First-principles data

orthorhombic Ag4Au4Sn (Imm2) | MS-B86bl | cell volume V: 318.3 Å³ | number of formula units Z: 2
rhombohedral PbTe2Zn (R-3m) | PET-OMAD-S (machine-learned potential) | cell volume V (hexagonal axes, Z = 3): 330.3 Å³
MgScSe2I (P2/m) | PBEsol | cell volume V (Z = 1): 135.8 Å³ | volume per atom: 27.17 Å³
HfTa2Mo3C6 (Pm) | PBEsol | cell volume V (Z = 1): 129.0 Å³
orthorhombic Al2O6SrTh (Pmma) | r2SCAN | cell volume V: 215.2 Å³ | number of formula units Z: 2
HfGe3Si4O16 (P1) | MACE-MPA-0 (machine-learned potential) | cell volume V (24 atoms): 416.2 Å³
hexagonal AsRbSr (P63/mmc) | r2SCAN+rVV10 | cell volume V: 185.9 Å³ | number of atoms in the cell: 6
orthorhombic InN3Sc2 (Immm) | PET-OMat-S (machine-learned potential) | cell volume V: 144.3 Å³ | number of atoms in the cell: 12
tetragonal Ag4Te4Zr (I-42m) | r2SCAN | cell volume V (Z = 2): 547.3 Å³
Lu-123 (Ba2Cu3LuO7) | PBEsol | cell volume V: 166.9 Å³ | number of atoms in the cell: 13
rhombohedral Cl6MnPd (R-3) | r2SCAN+U+rVV10 | cell volume V (hexagonal axes, 24 atoms): 515.8 Å³
tetragonal NPTi2 (P4/mmm) | PBE | cell volume V (Z = 1): 50.77 Å³ | volume per atom: 12.69 Å³